DFT results

At the PBEsol level, La2Br4ICl in Amm2 shows a unit cell volume of 516.0 Å³, a number of formula units Z of 2 and a volume per atom of 32.25 Å³. According to HSE06, LiYbS2 in R-3m has a unit cell volume (hexagonal axes, Z = 3) of 232.2 Å³. At the PET-OMat-S+D3(BJ) (machine-learned potential) level, stannite Cu2CdSnSe4 in I-42m shows a unit cell volume of 388.1 Å³, a number of formula units Z of 2 and a volume per atom of 24.26 Å³. According to r2SCAN+rVV10, La5Bi3 in P63/mcm has a unit cell volume (Z = 2) of 544.6 Å³ and a volume per atom of 34.04 Å³.